Task: estimate the hybrid DFT (HSE06) result for In<sub>3</sub>AsTe<sub>3</sub> (Cm).
Answer: unit-cell volume (Z = 2) 480.2 Å³

Q: What does DFT (r2SCAN) give for Cu<sub>2</sub>AlO<sub>2</sub> (P-3m1)?
A: The unit-cell volume is 51.75 Å³, the number of atoms in the cell is 5 and the volume per atom is 10.35 Å³.

Task: estimate the DFT (PBEsol) result for Nb<sub>2</sub>CSb MAX phase.
Answer: conventional cell volume 124.1 Å³ and number of atoms in the cell 8

Task: estimate the DFT (PBEsol) result for ZnScAlSeTe3 (P1).
Answer: unit cell volume (Z = 1) 210.4 Å³ and volume per atom 30.06 Å³